Simulation summary

crystal, space group, method, result
ZrMnCo2Ir2Al2, "P-4m2, tetragonal", r2SCAN+SOC, magnetic anisotropy constant 0.78 MJ/m³; magnetic anisotropy energy 0.18 meV per magnetic atom; magnetic anisotropy field 3.7 T; magnetic hardness parameter 1.89; bound on the energy product 55 kJ/m³; spin magnetisation 0.53 T
Ta2MnNi9, "P4/mmm, tetragonal", r2SCAN+SOC, magnetic anisotropy constant -0.35 MJ/m³